Calculated properties

- SiS2 in P-3m1, no. 164, with the lattice vectors of SiSe2: HSE06+BSE median energy of the optical transitions 5.961 eV
- α-PbO2-type SnO2 in Pbcn, no. 60, +1.2% axial strain in the [001] direction: LAK median energy of the optical transitions 10.10 eV
- chalcopyrite-type CuPN2, -2.4% axial strain in the [001] direction: mBJ median energy of the optical transitions 9.127 eV
- BeAg2SnTe3S in P1: rMGGAC median energy of the optical transitions 4.715 eV
- Cd3S2Se in Cc, no. 9: r2SCAN meta-GGA median energy of the optical transitions 5.837 eV
- InAl3As3P in Amm2, no. 38, shear strain of +1.5% between the [100] and [001] directions: DFT (PBEsol) median energy of the optical transitions 4.122 eV, energy relative to the unstrained cell 0.775 meV/atom, shear stress 0.706 GPa
- MgTe in P42/mnm, no. 136, +1% axial strain along [100] at fixed cross-section: TASK median energy of the optical transitions 7.201 eV
- GaPO4 in I-4, no. 82: HSE06 hybrid DFT median energy of the optical transitions 14.69 eV
- double perovskite Sr2AlTaO6 in Fm-3m: HSE06 hybrid DFT median energy of the optical transitions 11.48 eV
- KInF2Cl2 in P4/mmm, no. 123: HSE06+BSE median energy of the optical transitions 8.502 eV
- Ga5AlN5As in P3: revTPSS median energy of the optical transitions 5.873 eV
- SnGeO2 in Pc, +1% biaxial strain in the (010) plane: mBJ median energy of the optical transitions 5.079 eV
- AgNCO in P21/m: M11 median energy of the optical transitions 12.55 eV